Simulation summary

## AlGa$_2$InP$_4$ [Cm]
MACE-MPA-0 (machine-learned potential) results
unit cell volume (16 atoms): 357.4 Å³
volume per atom: 22.34 Å³

## Pt2ZnGa [P4/mmm]
optB86b-vdW results
volume of the unit cell: 58.28 Å³
number of formula units Z: 1

## Y2AlSi2 [Immm]
optB88-vdW results
conventional cell volume: 204.3 Å³
number of formula units Z: 2

## BaDy$_2$MnO$_5$ [Pnma]
r²SCAN+U results
volume of the unit cell: 508.0 Å³
number of formula units Z: 4
volume per atom: 14.11 Å³

## GaSbTi$_6$ [Pm$\bar{3}$]
LDA results
cell volume V (8 atoms): 127.2 Å³
volume per atom: 15.89 Å³

## Ge$_3$N$_8$Sn$_3$ [R3]
PBE+D3 results
volume of the conventional unit cell (hexagonal axes): 563.1 Å³
number of atoms in the cell: 42

## BiBrI$_2$ [C2/m]
r²SCAN+rVV10 results
unit cell volume (Z = 4): 655.0 Å³

## MgVO2 [R-3m]
r²SCAN+rVV10 results
unit-cell volume (hexagonal axes): 113.4 Å³
number of formula units Z: 3
volume per atom: 9.450 Å³